At the r2SCAN level, rhombohedral Ti₃Mo₂Ga₂C₄ [R3̄m] shows a unit cell volume (hexagonal axes) of 396.7 Å³ and a number of formula units Z of 3. At the r²SCAN+U level, monoclinic Ca₁₀Ti₉H₄O₂₆ [Pm] shows a unit cell volume of 563.0 Å³, a number of atoms in the cell of 49 and a volume per atom of 11.49 Å³. According to r2SCAN, trigonal K₃ScV₂O₈ [P3̄m1] has a unit cell volume (Z = 1) of 212.5 Å³. According to r²SCAN+rVV10, trigonal RbKBe₂As₂ [P3̄m1] has a unit cell volume of 139.2 Å³ and a number of atoms in the cell of 6. According to PET-OMat-S (machine-learned potential), hexagonal TiCo₆Ge₄Si₂ [P6̄m2] has a unit cell volume (Z = 1) of 163.2 Å³. At the vdW-DF-cx level, CrB-type NbB shows a unit cell volume (Z = 4) of 90.56 Å³. According to MEAM (force field), MnFe7 [Cmmm] has a unit cell volume of 188.7 Å³, a number of atoms in the cell of 16 and a volume per atom of 11.80 Å³. According to SevenNet-l3i5 (machine-learned potential), tetragonal BaMg₂AgZn [I4mm] has a unit cell volume (10 atoms) of 265.6 Å³. According to WC, orthorhombic ZrTi₂Si₆ [C222] has a unit cell volume (18 atoms) of 266.2 Å³. At the PBEsol level, hexagonal Lu₄AsPSe₃ [P6̄m2] shows a unit cell volume (Z = 1) of 224.9 Å³. According to LDA, SeCl4 [P212121] has a unit cell volume (Z = 4) of 444.1 Å³. At the RPBE level, orthorhombic Na₂YTe₂F [Cmmm] shows a unit cell volume of 359.1 Å³ and a number of formula units Z of 2. According to r2SCAN, tetragonal Zr₄MnBi₂ [I4/mcm] has a unit cell volume (28 atoms) of 669.2 Å³ and a volume per atom of 23.90 Å³. At the r2SCAN level, orthorhombic Y₃Cu₄Si₄ [Immm] shows a unit cell volume of 368.3 Å³ and a number of atoms in the cell of 22. At the MACE-MPA-0 (machine-learned potential) level, monoclinic Zr₂Ta₃Si₄ [P2₁/c] shows a unit cell volume (Z = 2) of 302.7 Å³ and a volume per atom of 16.81 Å³. At the r2SCAN level, orthorhombic Be₃CrN₄ [Pmn2₁] shows a unit cell volume of 131.4 Å³ and a number of atoms in the cell of 16. At the r2SCAN level, monoclinic Cu₂O(SeO₄) [C2/m] shows a unit cell volume (32 atoms) of 404.2 Å³ and a volume per atom of 12.63 Å³. According to RPBE+D3, Ga-I has a unit cell volume of 161.0 Å³ and a number of atoms in the cell of 8. According to MACE-MPA-0 (machine-learned potential), Sr2HfZrO6 [P4/mmm] has a unit cell volume of 144.9 Å³ and a number of formula units Z of 1. According to SOGGA, L10 TaIr has a unit cell volume (Z = 1) of 31.03 Å³. At the revPBE level, tetragonal Cu₂ZnZrS₄ [I4̄] shows a unit cell volume (16 atoms) of 338.6 Å³. At the PBE+D3(BJ) level, rhombohedral Hf₂ZrS₆ [R3̄] shows a unit cell volume (hexagonal axes, Z = 3) of 584.6 Å³. At the r2SCAN level, hexagonal GdTaB₄ [P6/mmm] shows a unit cell volume of 62.76 Å³ and a number of formula units Z of 1. At the MACE-MPA-0 (machine-learned potential) level, orthorhombic Na₁₂Au₂CuAgO₈ [Amm2] shows a unit cell volume (48 atoms) of 876.8 Å³.